DFT results

According to r²SCAN, cubic CsNa2As in Fm-3m has a unit cell volume (Z = 4) of 458.9 Å³.
According to GGA-PBEsol, orthorhombic AuGaSSe in I2_12_12_1 has a cell volume of 357.3 Å³ and a number of atoms in the cell of 16.
According to r2SCAN+rVV10, BaAu2SnSe4 in Ama2 has a unit cell volume (Z = 4) of 907.2 Å³.
At the GFN1-xTB (tight binding) level, cubic AgPt7 in Fm-3m shows a unit cell volume of 552.0 Å³ and a number of formula units Z of 4.
According to r2SCAN+SOC, hexagonal TiV4AlC2 in P-6m2 has a volume of the conventional unit cell (8 atoms) of 97.00 Å³.
According to GGA-PBEsol, tetragonal NiCuAl in I4mm has a unit-cell volume of 70.04 Å³ and a number of atoms in the cell of 6.
According to r2SCAN+rVV10, cubic PtAlSn in F-43m has a cell volume of 232.7 Å³, a number of atoms in the cell of 12 and a volume per atom of 19.39 Å³.
According to r²SCAN, orthorhombic TiNb11 in Immm has a unit cell volume of 429.7 Å³ and a number of formula units Z of 2.
According to PET-MAD-S 1.6 (machine-learned potential), tetragonal ordered Sc0.5Al0.5N in I-42d has a conventional cell volume (16 atoms) of 197.2 Å³.
According to r²SCAN, hexagonal Hf3Pd3Al2 in P6_3/mcm has a unit cell volume of 278.7 Å³ and a number of formula units Z of 2.
According to GGA-PBE, Mg4Bi2BrCl in P2/m (remark: doubtful: the cells may differ in a second way, such as a distortion that only some of them made, so their differences needn't come from the stated change) has a conventional cell volume of 271.6 Å³ and a number of atoms in the cell of 8.
According to r²SCAN, tetragonal V4MnFe2 in I4/mmm has a unit cell volume of 181.9 Å³, a number of formula units Z of 2 and a volume per atom of 12.99 Å³.